Q: What does r2SCAN give for Na6O7C2 [R-3]?
A: The cell volume (hexagonal axes) is 589.0 Å³ and the number of atoms in the cell is 45.

Task: estimate the PBE result for distorted rutile CrF2 [P21/c].
Answer: cell volume (6 atoms) 83.64 Å³

Task: estimate the PBEsol result for SnTiCa2O6 [P4mm].
Answer: cell volume 125.0 Å³ and number of formula units Z 1

Q: What does r2SCAN give for GaSc3 [Immm]?
A: The cell volume (Z = 2) is 173.2 Å³ and the volume per atom is 21.65 Å³.

Task: estimate the PET-OMat-S (machine-learned potential) result for In2GaP3 [I-4m2].
Answer: cell volume 293.9 Å³, number of formula units Z 2 and volume per atom 24.49 Å³

Task: estimate the r2SCAN result for GaPtPdNi [F-43m].
Answer: cell volume 217.6 Å³ and number of formula units Z 4

Q: What does MACE-MPA-0 (machine-learned potential) give for NaCs2As [P63/mmc] (remark: doubtful: it relaxed to a cell whose proportions differ from the given one's by over 8%)?
A: The cell volume is 356.0 Å³ and the number of formula units Z is 2.

Task: estimate the rVV10 result for Sb2Se2S [C2/m].
Answer: cell volume (Z = 2) 271.2 Å³